Simulation summary

* MnO2 (I4/m): r2SCAN+U (remark: without scattering by spins) BTE-calculated LTC along the a axis at 300 K using r2SCAN+U 35.97 W m-1 K-1, κ_lat,b (300 K, BTE, r²SCAN+U) 35.97 W m-1 K-1, κL along c at 300 K (r2SCAN+U, phonon BTE) 111.13 W m-1 K-1, r2SCAN+U Boltzmann-transport lattice thermal conductivity κl along the highest-κ direction at 300 K 111.13 W m-1 K-1, average κL at 300 K without isotope scattering (r2SCAN+U, phonon BTE) 61.11 W m-1 K-1 [experimental value: thermal conductivity 0.65 W/(m K) (α, 300 K, n-type, hydrothermally synthesized sample)]